{"formula": "SrWN3", "sg": "P21/c", "xc": "a fit to the RPA's screening (on r2SCAN's bands)", "inverse range of the screening [Å⁻¹]": 1.35}
{"formula": "rock-salt lead polonide", "xc": "a fit to the RPA's screening (on r2SCAN's bands)", "inverse range of the screening [Å⁻¹]": 1.14}
{"formula": "Ag₂HgGeSe₃S", "sg": "Cm, no. 8", "xc": "a fit to the RPA's screening (on r2SCAN's bands)", "inverse range of the screening [Å⁻¹]": 1.21}
{"formula": "CdAl₄As₄S", "sg": "R3m, no. 160", "xc": "a fit to the RPA's screening (on r2SCAN's bands)", "inverse range of the screening [Å⁻¹]": 1.18}
{"formula": "CuAl₅S₈", "sg": "P4̄2m, no. 111", "xc": "a fit to the RPA's screening (on r2SCAN's bands)", "inverse range of the screening [Å⁻¹]": 1.25}
{"formula": "ordered Mg₀.₂₅Zn₀.₇₅Se", "sg": "I4̄2m, no. 121", "xc": "a fit to the RPA's screening (on r2SCAN's bands)", "inverse range of the screening [Å⁻¹]": 1.20}
{"formula": "rock-salt magnesium telluride", "xc": "a fit to the RPA's screening (on r2SCAN's bands)", "inverse range of the screening [Å⁻¹]": 1.17}
{"formula": "MgZrO3", "sg": "R3c", "xc": "a fit to the RPA's screening (on r2SCAN's bands)", "inverse range of the screening [Å⁻¹]": 1.43}
{"formula": "AgGa₃As₂Se₂", "sg": "P4̄m2, no. 115", "xc": "a fit to the RPA's screening (on r2SCAN's bands)", "inverse range of the screening [Å⁻¹]": 1.20}
{"formula": "TiSnO₄", "sg": "P4̄2₁m, no. 113", "xc": "a fit to the RPA's screening (on r2SCAN's bands)", "inverse range of the screening [Å⁻¹]": 1.43}
{"formula": "HgGa₄As₄S", "sg": "R3m, no. 160", "xc": "a fit to the RPA's screening (on r2SCAN's bands)", "inverse range of the screening [Å⁻¹]": 1.20}
{"formula": "Zn₃Ta₂O₈", "sg": "C2/c, no. 15", "xc": "a fit to the RPA's screening (on r2SCAN's bands)", "inverse range of the screening [Å⁻¹]": 1.39}
{"formula": "CsAgTe", "sg": "P63/mmc", "xc": "a fit to the RPA's screening (on r2SCAN's bands)", "inverse range of the screening [Å⁻¹]": 1.14}